[DFT-r2SCAN] GdRh2Si2 [I4/mmm]: interband ε2 averaged over 800–2500 nm = 41